Simulation summary

[r²SCAN] CaAs3 (space group P-1): unit cell volume (8 atoms) = 187.4 Å³, volume per atom = 23.43 Å³